With r2SCAN+U, we obtain for Cr₁₀BaO₁₅ (Cmce) a volume of the conventional unit cell of 1106 Å³, a number of atoms in the cell of 104 and a volume per atom of 10.63 Å³.
Calculations on Mo₂TaNb₂ (I4/mmm) with PBEsol yield a unit cell volume of 165.6 Å³ and a number of atoms in the cell of 10.
Calculations on PbZrBa₂O₆ (P4/mmm) with SevenNet-0 (machine-learned potential) yield a volume of the conventional unit cell (10 atoms) of 159.0 Å³ and a volume per atom of 15.90 Å³.
With r2SCAN+rVV10, we obtain for beta-iron(II) selenide (P4/nmm) a unit-cell volume of 84.00 Å³ and a number of atoms in the cell of 4.
Calculations on Na2Ti5O11 (C2/m) with PBEsol yield a unit cell volume (36 atoms) of 405.4 Å³.
With r2SCAN, we obtain for La5In4Al (P4/mmm) a unit-cell volume of 303.2 Å³ and a number of formula units Z of 1.
With PBEsol, we obtain for Ti₂SnO (Cmmm) a conventional cell volume (8 atoms) of 122.6 Å³ and a volume per atom of 15.32 Å³.
Calculations on Sr2SnTiO6 (P4mm) with PBE yield a cell volume V (Z = 1) of 132.1 Å³.